Pd12Al3Cd [Im-3m] by r²SCAN -> unit cell volume (Z = 2) 477.0 Å³
W$_2$Os$_2$Pt [No. 63] by GGA-PBEsol -> volume of the conventional unit cell (20 atoms) 294.8 Å³
beta-tetraphosphorus pentasulfide by r2SCAN+D4 -> unit cell volume (18 atoms) 417.8 Å³, volume per atom 23.21 Å³
VMn [No. 221] by TPSS -> volume of the conventional unit cell 23.16 Å³, number of formula units Z 1
potassium azide (KN$_3$) [No. 12] by r2SCAN+rVV10 -> unit cell volume 127.0 Å³, number of atoms in the cell 8
Li$_3$VSe$_4$ [No. 215] by HSE -> unit cell volume (8 atoms) 238.1 Å³
C$_2$H$_6$IBi [No. 61] by r2SCAN+D3(BJ)-ATM -> volume of the unit cell (Z = 8) 1218 Å³, volume per atom 15.22 Å³
hcp potassium metal by PET-OMAD-S (machine-learned potential) -> unit cell volume 142.0 Å³, number of atoms in the cell 2, volume per atom 70.99 Å³
Li2Cd2In2Te5Se [P1] by GGA-PBEsol -> unit cell volume 380.1 Å³, number of formula units Z 1
WPt$_3$ [No. 221] by SCAN -> cell volume V (Z = 1) 59.52 Å³
LaSO [No. 64] by GGA-PBEsol -> unit cell volume (24 atoms) 452.3 Å³, volume per atom 18.85 Å³
ScTiN [No. 129] by revTPSS -> volume of the unit cell 81.66 Å³, number of atoms in the cell 6, volume per atom 13.61 Å³
orthorhombic potassium tetrathioantimonate by AM05 -> conventional cell volume 961.3 Å³, number of atoms in the cell 32
Ga7GeTcSi7O28 [P1] by r²SCAN -> unit cell volume (44 atoms) 493.7 Å³
AgW$_3$ [No. 225] by EAM (force field) -> unit cell volume (Z = 4) 266.3 Å³
brucite MgH$_2$O$_2$ [No. 164] by PBE+D3(BJ) -> volume of the unit cell 39.47 Å³, number of formula units Z 1, volume per atom 7.894 Å³